Crystal; Symmetry; Method; Remark; Result
MgHgO2; R-3m; r2SCAN+rVV10; -; "cell volume V (hexagonal axes) 140.0 Å³; number of formula units Z 3; volume per atom 11.67 Å³"
hexagonal Al3CoSc3Ge2; #189; DFT (r2SCAN); -; cell volume V (Z = 1) 151.0 Å³
rhombohedral Zr3S2SeTe3; #146; r2SCAN+rVV10; -; "cell volume V (hexagonal axes) 742.0 Å³; number of atoms in the cell 27; volume per atom 27.48 Å³"
monoclinic ZrIn2Se3; #11; r2SCAN+rVV10; -; cell volume V (Z = 2) 325.3 Å³
trigonal WTaC; #156; DFT (PBEsol); -; "cell volume V (Z = 1) 38.84 Å³; volume per atom 12.95 Å³"
orthorhombic Ti4Sr3Cs2O11F2; #42; r2SCAN+rVV10; -; "cell volume V 1199 Å³; number of formula units Z 4"
NaPt2Al4; R-3m; DFT (PBEsol); -; cell volume V (hexagonal axes, Z = 3) 369.0 Å³
tetragonal calcium (Ca); #139; PBEsol+D3; doubtful; "cell volume V 80.50 Å³; number of atoms in the cell 2"
trigonal Au2LaCaAs2; #164; SevenNet-0 (machine-learned potential); -; "cell volume V 141.0 Å³; number of atoms in the cell 6"
tetragonal CuSbN2; #122; DFT (PBEsol); -; "cell volume V 211.0 Å³; number of formula units Z 4"
rhombohedral Al2Ca2Ge2Te; #166; DFT (r2SCAN); -; "cell volume V (hexagonal axes) 512.4 Å³; number of atoms in the cell 21"
As2TeSeBr2; Pm; r2SCAN+D3(BJ); -; "cell volume V 168.1 Å³; number of formula units Z 1; volume per atom 28.01 Å³"